{"compound": "Cu3Ga", "space_group": "P6_3/mmc", "method": "DFT (r2SCAN)", "bandwidth of hyperbolic dispersion [eV]": 0.00, "mean imaginary dielectric constant ε₂ due to interband transitions at wavelengths of 800 to 2500 nm": 25}
{"compound": "LaPd2Zr", "space_group": "P4/mmm", "method": "DFT (r2SCAN)", "bandwidth of hyperbolic dispersion [eV]": 0.00, "mean imaginary dielectric constant ε₂ due to interband transitions at wavelengths of 800 to 2500 nm": 28}
{"compound": "Ni8SiAs2", "space_group": "C2/m", "method": "DFT (r2SCAN)", "bandwidth of hyperbolic dispersion [eV]": 0.00, "mean imaginary dielectric constant ε₂ due to interband transitions at wavelengths of 800 to 2500 nm": 42}
{"compound": "Pt7ZnBi2P2", "space_group": "I4/mmm", "method": "DFT (r2SCAN)", "bandwidth of hyperbolic dispersion [eV]": 0.00, "mean imaginary dielectric constant ε₂ due to interband transitions at wavelengths of 800 to 2500 nm": 45}